According to r²SCAN+rVV10, tetragonal VNi3(112) on monoclinic Cu2GeSe3(010) has a shortest nearest-neighbor distance across the interface of 2.25 Å and an interfacial dipole of 0.41 eV. At the LDA level, orthorhombic Pb2SnS3 [Immm] shows a volume per atom of 24.8 A^3/atom.